{"formula": "α-iron sesquioxide", "xc": "r²SCAN+U", "average Bader volume of Fe [Å^3]": 7.7, "average Bader volume of O [Å^3]": 11.8}
{"formula": "monoclinic Sc₆HfZr₂", "sg": "C2/m, no. 12", "xc": "r2SCAN", "average Bader volume of Sc [Å^3]": 18.1, "average Bader volume of Hf [Å^3]": 36.2, "average Bader volume of Zr [Å^3]": 32.7}
{"formula": "orthorhombic CoSCl", "sg": "Pmmn, no. 59", "xc": "r²SCAN+rVV10", "average Bader volume of Co [Å^3]": 9.0, "average Bader volume of S [Å^3]": 18.1, "average Bader volume of Cl [Å^3]": 25.8}
{"formula": "monoclinic Nb₂CuAs", "sg": "P2₁/m, no. 11", "xc": "r2SCAN", "average Bader volume of Nb [Å^3]": 15.2, "average Bader volume of Cu [Å^3]": 13.8, "average Bader volume of As [Å^3]": 18.4}
{"formula": "rhombohedral Sr₂Pt₃Sn", "sg": "R3̄m, no. 166", "xc": "r2SCAN", "average Bader volume of Sr [Å^3]": 17.4, "average Bader volume of Pt [Å^3]": 24.4, "average Bader volume of Sn [Å^3]": 20.6}
{"formula": "rhombohedral MgCo₂Sn₄", "sg": "R3̄m, no. 166", "xc": "r2SCAN", "average Bader volume of Mg [Å^3]": 7.3, "average Bader volume of Co [Å^3]": 16.2, "average Bader volume of Sn [Å^3]": 25.4}
{"formula": "tetragonal RaSr₂F₆", "sg": "I4/mmm, no. 139", "xc": "r2SCAN", "average Bader volume of Ra [Å^3]": 27.2, "average Bader volume of Sr [Å^3]": 16.9, "average Bader volume of F [Å^3]": 16.2}
{"formula": "orthorhombic La₃RhAu", "sg": "Cmcm, no. 63", "xc": "r2SCAN", "average Bader volume of La [Å^3]": 27.1, "average Bader volume of Rh [Å^3]": 31.2, "average Bader volume of Au [Å^3]": 37.9}
{"formula": "orthorhombic Ba₃Ga₂N₄", "sg": "Pnna, no. 52", "xc": "r2SCAN", "average Bader volume of Ba [Å^3]": 24.7, "average Bader volume of Ga [Å^3]": 10.6, "average Bader volume of N [Å^3]": 17.2}
{"formula": "orthorhombic ScPd", "sg": "Pnma, no. 62", "xc": "r2SCAN", "average Bader volume of Sc [Å^3]": 11.4, "average Bader volume of Pd [Å^3]": 25.6}
{"formula": "triclinic C₅H₁₆ClN₂O₄PPd", "sg": "P1̄, no. 2", "xc": "r²SCAN+rVV10", "average Bader volume of N [Å^3]": 10.1, "average Bader volume of H [Å^3]": 4.9, "average Bader volume of Pd [Å^3]": 17.8, "average Bader volume of C [Å^3]": 8.6, "average Bader volume of P [Å^3]": 3.6, "average Bader volume of O [Å^3]": 18.1}
{"formula": "PtAuGa2", "sg": "C2/m", "xc": "r2SCAN", "average Bader volume of Pt [Å^3]": 21.5, "average Bader volume of Au [Å^3]": 22.6, "average Bader volume of Ga [Å^3]": 13.7}
{"formula": "orthorhombic Sr₃PtAu₂", "sg": "Cmmm, no. 65", "xc": "r2SCAN", "average Bader volume of Sr [Å^3]": 18.8, "average Bader volume of Pt [Å^3]": 34.3, "average Bader volume of Au [Å^3]": 34.1}
{"formula": "tetragonal Ni₂PdF₆", "sg": "P4₂/mnm, no. 136", "xc": "r²SCAN+U", "average Bader volume of Ni [Å^3]": 8.9, "average Bader volume of Pd [Å^3]": 14.6, "average Bader volume of F [Å^3]": 12.7}
{"formula": "tetragonal Sr₃CaMg₄", "sg": "P4/mmm, no. 123", "xc": "r2SCAN", "average Bader volume of Sr [Å^3]": 25.6, "average Bader volume of Ca [Å^3]": 18.8, "average Bader volume of Mg [Å^3]": 47.2}
{"formula": "orthorhombic Ba(ClO₄)₂ (barium perchlorate)", "sg": "Fddd, no. 70", "xc": "r2SCAN", "average Bader volume of Ba [Å^3]": 23.7, "average Bader volume of Cl [Å^3]": 5.2, "average Bader volume of O [Å^3]": 14.8}
{"formula": "tetragonal Rb₂CaCdAs₂", "sg": "P4̄m2, no. 115", "xc": "r²SCAN+rVV10", "average Bader volume of Rb [Å^3]": 30.7, "average Bader volume of Ca [Å^3]": 14.5, "average Bader volume of Cd [Å^3]": 24.7, "average Bader volume of As [Å^3]": 42.3}
{"formula": "monoclinic Pt₄GaSi₃", "sg": "Pm, no. 6", "xc": "r2SCAN", "average Bader volume of Pt [Å^3]": 19.8, "average Bader volume of Ga [Å^3]": 11.5, "average Bader volume of Si [Å^3]": 10.4}
{"formula": "orthorhombic YMg₂Pt", "sg": "Cmcm, no. 63", "xc": "r2SCAN", "average Bader volume of Y [Å^3]": 18.7, "average Bader volume of Mg [Å^3]": 11.1, "average Bader volume of Pt [Å^3]": 45.7}
{"formula": "monoclinic C₉H₁₆N₃O₂P", "sg": "P2₁, no. 4", "xc": "r²SCAN+rVV10", "average Bader volume of C [Å^3]": 8.1, "average Bader volume of H [Å^3]": 6.0, "average Bader volume of P [Å^3]": 18.1, "average Bader volume of O [Å^3]": 17.9, "average Bader volume of N [Å^3]": 10.4}
{"formula": "orthorhombic Y₄Se₃S", "sg": "Cmmm, no. 65", "xc": "r2SCAN", "average Bader volume of Y [Å^3]": 16.0, "average Bader volume of Se [Å^3]": 31.6, "average Bader volume of S [Å^3]": 27.5}
{"formula": "La3Rh2", "sg": "R-3c", "xc": "r2SCAN", "average Bader volume of La [Å^3]": 28.2, "average Bader volume of Rh [Å^3]": 31.3}
{"formula": "monoclinic V₃OF₁₁", "sg": "P2₁, no. 4", "xc": "r²SCAN+U+rVV10", "average Bader volume of V [Å^3]": 6.5, "average Bader volume of O [Å^3]": 13.4, "average Bader volume of F [Å^3]": 13.5}
{"formula": "fluorite-type AuGa₂", "xc": "r2SCAN", "average Bader volume of Au [Å^3]": 24.5, "average Bader volume of Ga [Å^3]": 16.1}
{"formula": "CsDyBeSe3", "sg": "P21/m", "xc": "r²SCAN+rVV10", "average Bader volume of Cs [Å^3]": 37.1, "average Bader volume of Dy [Å^3]": 16.1, "average Bader volume of Be [Å^3]": 2.5, "average Bader volume of Se [Å^3]": 37.9}
{"formula": "monoclinic RbKCo₂Br₆", "sg": "C2/c, no. 15", "xc": "r²SCAN+U+rVV10", "average Bader volume of Rb [Å^3]": 29.5, "average Bader volume of K [Å^3]": 20.8, "average Bader volume of Co [Å^3]": 14.4, "average Bader volume of Br [Å^3]": 42.3}
{"formula": "orthorhombic La₂Pt₈B", "sg": "Amm2, no. 38", "xc": "r2SCAN", "average Bader volume of La [Å^3]": 19.2, "average Bader volume of Pt [Å^3]": 19.0, "average Bader volume of B [Å^3]": 7.0}
{"formula": "monoclinic K₅TeO₆", "sg": "C2/m, no. 12", "xc": "r2SCAN", "average Bader volume of K [Å^3]": 20.0, "average Bader volume of Te [Å^3]": 8.8, "average Bader volume of O [Å^3]": 16.7}
{"formula": "Rh4Pt4Sb", "sg": "I4/mmm", "xc": "r2SCAN", "average Bader volume of Rh [Å^3]": 14.1, "average Bader volume of Pt [Å^3]": 16.1, "average Bader volume of Sb [Å^3]": 14.2}
{"formula": "orthorhombic Y₃Co₂In₃", "sg": "Amm2, no. 38", "xc": "r2SCAN", "average Bader volume of Y [Å^3]": 16.4, "average Bader volume of Co [Å^3]": 22.0, "average Bader volume of In [Å^3]": 29.0}
{"formula": "tetragonal Ba₂Hg", "sg": "I4/mmm, no. 139", "xc": "r²SCAN+rVV10", "average Bader volume of Ba [Å^3]": 41.5, "average Bader volume of Hg [Å^3]": 49.7}
{"formula": "LaPtSb", "sg": "P63/mmc", "xc": "r²SCAN+rVV10", "average Bader volume of La [Å^3]": 21.8, "average Bader volume of Pt [Å^3]": 26.7, "average Bader volume of Sb [Å^3]": 26.9}